First-principles data

Compound  Space group  Case  Method  Result
Ca2MnAs2  Cmc21  -  r2SCAN  Ca RMS displacement per axis at 298 K 0.106 angstrom; Mn RMS displacement per axis at 298 K 0.098 angstrom; As RMS displacement per axis at 298 K 0.095 angstrom
Ru(Se2O5)(SeO4)  Cc, monoclinic  -  r2SCAN  magnetic moment 0.00 Bohr magnetons per atom
zinc tungstate  P2/c, monoclinic  -  HISS  calculated widest DOS gap near the Fermi level EF 5.333 eV; calculated E_LUMO − E_HOMO 5.333 eV
CaSnO2S (100) surface  P4mm, tetragonal  terminated by a half layer of SnOS, with CaO beneath  r2SCAN  outward displacement of the outermost Sn atoms relative to the slab centre -0.27 angstrom; outward displacement of the outermost O atoms relative to the slab centre -0.04 angstrom; outward displacement of the outermost S atoms relative to the slab centre 0.16 angstrom
GaAlSe3  Cmc21, orthorhombic  +1% [001] uniaxial strain  PET-OMat-S+D3(BJ) (machine-learned potential)  strain energy per atom 0.735 meV per atom; uniaxial stress σ (positive in tension) 1.010 GPa
Hf2Ag3Au  P4mm  -  r2SCAN  V/N 18.4 Å³ per atom
HfNiP2  P4/nmm  -  r2SCAN  hyperbolic bandwidth 0.00 eV; ⟨ε2^inter⟩ (800–2500 nm) 43
ScNb2Mn3  P4/mmm, tetragonal  -  r2SCAN  B0 86 GPa
Na3U3NpN8  R-3m, rhombohedral  -  r2SCAN  size of the spin moment per uranium atom with spin-orbit interaction included 0.82 μ_B; size of the spin moment per neptunium atom with spin-orbit interaction included 0.98 μ_B
Ca4PdAg3  P4/mmm, tetragonal  -  r2SCAN  color coordinate L* 87; redness (a*) -3; CIE 1976 b* coordinate 14; CIE 1976 a,b chroma 14
ErNiB4 (010) surface  Pbam, orthorhombic  terminated by 2 B, with Er beneath  r2SCAN  E_vac − EF 4.79 eV
NbGeO4  Cmmm, orthorhombic  under biaxial strain of -2% in the (001) plane  PBEsol  V/N 10.3 Å³ per atom